DFT results

| crystal | space group | system | lab value | functional | result |
|---|---|---|---|---|---|
| alpha-Sn | - | biaxial ε∥ = +1.5%, (110) plane | unstrained Sn (body-centred tetragonal, I41/amd): Young's modulus = 55 GPa; unstrained Sn (tetragonal, I41/amd): Poisson's ratio = 0.33 (298 K); unstrained Sn (β (tetragonal), I41/amd): shear modulus = 20.6 GPa | DFT (PBEsol) | near-Fermi-level density of states (DOS, window half-width ≈ 0.2 eV) 0.083 states/eV per atom; GH 21.41 GPa; Young's modulus (Voigt–Reuss–Hill average) 54.12 GPa; E(ε) − E(0) 3.259 meV per atom; average in-plane normal stress (+ tensile, − compressive) 1.132 GPa; ν_VRH 0.264 |
| rhombohedral Li9Hg | R-3m | - | - | r²SCAN, for the best-conducting or the mean polarisation | energy ħω_pl of the lowest plasma resonance (highest-conductivity or mean polarisation) 7.35 eV |
| tetragonal Lu6Be5F28 | I-4m2 | - | - | r2SCAN meta-GGA | ΔEf -3.99 eV atom⁻¹ |
| trigonal Be3P2 | P-3m1 | - | - | r2SCAN meta-GGA | mean atomic volume 12.2 A^3/atom |